We ran r2SCAN on GePd3Pt [C2/m, #12] and found that its 450 nm reflectance is 53 %, its 550 nm reflectance is 57 %, its 633 nm reflectance is 62 % and its 650 nm reflectance is 63 %.

We ran r2SCAN on NSnU [P4/nmm, #129] and found that its 450 nm reflectance is 50 %, its 550 nm reflectance is 51 %, its 633 nm reflectance is 56 % and its 650 nm reflectance is 56 %.

We ran r2SCAN on Al13V [C2/m, #12] and found that its 450 nm reflectance is 76 %, its 550 nm reflectance is 77 %, its 633 nm reflectance is 77 % and its 650 nm reflectance is 76 %.

When Sc5ZnZr4 [P4/mmm, #123] is calculated with r2SCAN, the 450 nm reflectance is 51 %, the 550 nm reflectance is 51 %, the 633 nm reflectance is 53 % and the 650 nm reflectance is 53 %.

We ran r2SCAN+U on BiCr2O8Ti [Cmmm, #65] and found that its 450 nm reflectance is 22 %, its 550 nm reflectance is 21 %, its 633 nm reflectance is 23 % and its 650 nm reflectance is 23 %.

When BaGa12Ge4 [Im-3, #204] is calculated with r2SCAN, the 450 nm reflectance is 67 %, the 550 nm reflectance is 65 %, the 633 nm reflectance is 66 % and the 650 nm reflectance is 67 %.

When CuPd5Sb [P4/mmm, #123] is calculated with r2SCAN, the 450 nm reflectance is 56 %, the 550 nm reflectance is 58 %, the 633 nm reflectance is 60 % and the 650 nm reflectance is 60 %.

When AlPd4V [P4/mmm, #123] is calculated with r2SCAN, the 450 nm reflectance is 56 %, the 550 nm reflectance is 61 %, the 633 nm reflectance is 64 % and the 650 nm reflectance is 65 %.

When Pt2B [Fddd] is calculated with r2SCAN, the 450 nm reflectance is 48 %, the 550 nm reflectance is 57 %, the 633 nm reflectance is 61 % and the 650 nm reflectance is 62 %.

When TaSiAs [P4/nmm] is calculated with r2SCAN, the 450 nm reflectance is 51 %, the 550 nm reflectance is 48 %, the 633 nm reflectance is 47 % and the 650 nm reflectance is 47 %.

When CaPt5Ga2 [Immm] is calculated with r2SCAN, the 450 nm reflectance is 61 %, the 550 nm reflectance is 58 %, the 633 nm reflectance is 57 % and the 650 nm reflectance is 56 %.

When Y4Mg3Co [P4/mmm] is calculated with r2SCAN, the 450 nm reflectance is 53 %, the 550 nm reflectance is 48 %, the 633 nm reflectance is 50 % and the 650 nm reflectance is 50 %.